DFT results

DFT-PBEsol gives RhPdAs (P4/nmm) an average volume per atom of 15 Å^3/atom.
r2SCAN+rVV10 gives As2Te5 (C2/m) a bulk elastic modulus of 25 GPa.